{"compound": "CdAgZr2", "space_group": "P4/mmm", "system": "on the lattice of Zr2AgZn", "method": "SOGGA", "lowest optical phonon frequency at Γ (imaginary shown as negative) [1/cm]": 114.9}
{"compound": "HfPtMnO6", "space_group": "P42nm", "method": "r2SCAN+U shifted to the HSE06 gap", "n(0)": 2.54, "electronic contribution to the dielectric constant": 6.43, "refractive index at 589 nm": 2.72, "Δn (long-wavelength limit)": 0.137, "optical birefringence at 589 nm": 0.139, "lowest photon energy with direct absorption coefficient α_dir ≥ 1 μm⁻¹ [eV]": 2.49}
{"compound": "CdAl4Sb4S", "space_group": "R3m", "method": "r2SCAN+rVV10", "centre of gravity of the occupied Sb 5p states with respect to the top of the valence band [eV]": -2.50, "3p orbital population per S atom (occupied states)": 5.0, "centre of gravity of the occupied S 3p states with respect to the top of the valence band [eV]": -3.72}
{"compound": "Re2Nb2S7Te", "space_group": "Pm", "method": "r2SCAN+rVV10", "hole effective mass (harmonic mean over directions) [m₀]": 1.045}
{"compound": "FeZnO2", "space_group": "P-4m2", "system": "temperature: 300", "method": "Boltzmann equation in r2SCAN+U", "mode-averaged phonon linewidth normalized by frequency at 300 K in r2SCAN with a Hubbard U correction [%]": 2.6, "wave-like tunneling fraction of the lattice thermal conductivity at 300 K from the Boltzmann transport equation with r2SCAN+U [%]": 1.86}
{"compound": "alpha-silicon nitride", "system": "rhodium atom occupying a silicon lattice site, site 6c at 0.08 0.51 0", "method": "r2SCAN with HSE06 band edges", "zero-phonon line for electron capture in charge state 0 [eV]": 3.26, "Franck-Condon shift dFC for capture of an electron by a center of charge 0 [eV]": 0.69, "mean energy of the phonons coupled to electron capture by a center of charge 0 [meV]": 99, "lower bound on the Huang–Rhys factor S for electron capture in charge state 0": 7.0, "classical electron capture barrier ΔEb (initial charge 0) [eV]": 2.41, "PL peak position for radiative electron capture by the 0 charge state [eV]": 2.57}
{"compound": "PuSc2TlO8", "space_group": "Cmmm", "method": "r²SCAN", "splitting between the top valence band and the next same-spin band [eV]": 0.25}
{"compound": "Ag3AsSe4", "space_group": "P-43m", "system": "-2.4% biaxial strain in the (111) plane, other dimensions held", "method": "GGA-PBEsol", "energy difference ΔE with respect to the unstrained lattice [meV/atom]": 12.02, "mean in-plane stress (negative in compression) [GPa]": -3.368}
{"compound": "LaCu2Sn2", "space_group": "P4/nmm", "method": "r²SCAN", "orbital-resolved DOS at EF for La 5d (eV⁻¹ per La atom)": 0.53, "orbital-resolved DOS at EF for La 4f (eV⁻¹ per La atom)": 0.099, "orbital-resolved DOS at EF for Cu 3d (eV⁻¹ per Cu atom)": 0.11, "orbital-resolved DOS at EF for Sn 5s (eV⁻¹ per Sn atom)": 0.046, "orbital-resolved DOS at EF for Sn 5p (eV⁻¹ per Sn atom)": 0.36}
{"compound": "CaGeF6", "space_group": "R-3", "method": "r²SCAN", "K0 [GPa]": 12}
{"compound": "TaTiSbO6", "space_group": "P-1", "method": "r²SCAN", "Frohlich constant for electrons": 4.56, "polaron binding energy for electrons [meV]": 380, "Fröhlich coupling constant α for holes": 2.77, "binding energy of the hole polaron [meV]": 227, "average LO phonon energy [meV]": 78}
{"compound": "PdLi2NaCl6", "space_group": "P1", "method": "r²SCAN", "convex hull distance ΔE_hull [meV/atom]": 48, "cohesive energy [eV per atom]": 3.06, "ρ_calc [g/cm3]": 2.80}
{"compound": "SnCrEu2O6", "space_group": "Fm-3m", "method": "r2SCAN+U", "calculated band gap of the insulating spin channel [eV]": 4.55}
{"compound": "Rb2GeF2Cl4", "space_group": "I4/mmm", "method": "GGA-PBEsol", "lowest optical phonon frequency at Γ (imaginary shown as negative) [1/cm]": -35.22, "average high-frequency dielectric constant": 2.590, "n_avg (long-wavelength limit, mean over directions)": 1.609, "birefringence Δn (ne − no)": -0.098}
{"compound": "CaSiO3 (calcium metasilicate)", "space_group": "P21/c", "method": "HSE06", "calculated Eg (direct) [eV]": 6.75, "calculated band gap including spin-orbit coupling [eV]": 6.74}
{"compound": "Ag2ZnSc", "space_group": "P4mm", "method": "LDA", "calculated band gap [eV]": 0.00}
{"compound": "Ni4YbP2", "space_group": "P42/mnm", "method": "r²SCAN", "interband ε2 at 3 eV": 8.0, "interband ε2 at 5 eV": 6.3}
{"compound": "C13H11Br2NO3S2", "space_group": "P-1", "method": "r2SCAN+rVV10", "average Bader volume per C atom [Å³]": 9.5, "average Bader volume per H atom [Å³]": 5.5, "average Bader volume per O atom [Å³]": 17.2, "average Bader volume per N atom [Å³]": 12.9, "average Bader volume per S atom [Å³]": 29.3, "average Bader volume per Br atom [Å³]": 34.0}
{"compound": "TcCs2F6", "space_group": "P-3m1", "method": "r²SCAN", "u_rms of Cs along c at 298 K [Å]": 0.149, "rms vibrational amplitude of cesium in a direction perpendicular to c at 298 K [Å]": 0.135, "u_rms of Tc along c at 298 K [Å]": 0.124, "rms vibrational amplitude of technetium in a direction perpendicular to c at 298 K [Å]": 0.110, "u_rms of F along c at 298 K [Å]": 0.164, "rms vibrational amplitude of fluorine in a direction perpendicular to c at 298 K [Å]": 0.151}
{"compound": "ZnMg3O4", "space_group": "P-43m", "system": "aluminum atom occupying a zinc lattice site, in the growth that favours it most", "method": "r2SCAN with HSE06 band edges", "remark": "further charges may be stable", "energy of formation for net charge +1 with the electron chemical potential at the VBM [eV]": -3.00, "energy of formation for net charge 0 with the electron chemical potential at the VBM [eV]": 1.33}
{"compound": "La2PdSb2", "space_group": "P63mc", "method": "r2SCAN+rVV10", "5s orbital population per Sb atom (occupied states)": 1.5, "centre of gravity of the occupied Sb 5s states with respect to the Fermi energy [eV]": -9.25, "5p orbital population per Sb atom (occupied states)": 3.7, "centre of gravity of the occupied Sb 5p states with respect to the Fermi energy [eV]": -2.33}
{"compound": "GaScSr2O5", "space_group": "Ima2", "system": "neutral missing oxygen atom, site 8c at 0.14 0.07 0.47, O-rich", "method": "r²SCAN", "formation energy E_f [eV]": 4.58}
{"compound": "Na3La9O27B8", "space_group": "P-62m", "method": "r²SCAN", "convex hull distance ΔE_hull [meV/atom]": 0.0, "cohesive energy [eV per atom]": 6.73, "ρ_calc [g/cm3]": 5.11}
{"compound": "SiGeN2O", "space_group": "P1", "system": "-0.75% biaxial strain in the (001) plane", "method": "PET-OMat-S (machine-learned potential)", "lowest optical phonon frequency at Γ (imaginary shown as negative) [1/cm]": 145.8}